First-principles data

Within r²SCAN+rVV10, CsHO [#62] is found to have a conventional cell volume (Z = 4) of 213.9 Å³ and a volume per atom of 17.82 Å³. Within WC, SrGaAlTe2S2 [Pnc2] is found to have a conventional cell volume of 384.5 Å³, a number of formula units Z of 2 and a volume per atom of 27.46 Å³. Within DFT (r2SCAN), BaLaAl2O6 [#123] is found to have a conventional cell volume of 114.1 Å³, a number of formula units Z of 1 and a volume per atom of 11.41 Å³. Ca2WReO6 [#225] was studied in DFT-PBEsol, where its unit-cell volume equals 484.3 Å³ and its number of formula units Z equals 4. Ba3STe2 [P-3m1] was studied in DFT-PBEsol, where its cell volume V equals 229.7 Å³ and its number of atoms in the cell equals 6. HfZrCN [#51] was studied in SCAN, where its unit cell volume (Z = 2) equals 97.17 Å³. Within hybrid DFT (HSE06), BeCu2GeSe3S [Cm] is found to have a cell volume of 313.9 Å³, a number of atoms in the cell of 16 and a volume per atom of 19.62 Å³. NiNbF8 [P-1] was studied in r²SCAN+rVV10, where its unit cell volume equals 257.4 Å³ and its number of atoms in the cell equals 20.